DFT results

Zr2VB4 in Immm
functional: DFT-PBEsol
lowest optical phonon at the zone centre (negative if imaginary): 179.4 cm⁻¹

Nb2TaVC4 in R-3m
functional: DFT-PBEsol
lowest optical phonon at the zone centre (negative if imaginary): 102.0 cm⁻¹

MgCu₂SiTe₄ in #121
functional: DFT-r2SCAN
lowest optical phonon at the zone centre (negative if imaginary): 51.78 cm⁻¹

ZnC2N2S2 in C2/m
functional: r2SCAN+rVV10
lowest optical phonon at the zone centre (negative if imaginary): -52.75 cm⁻¹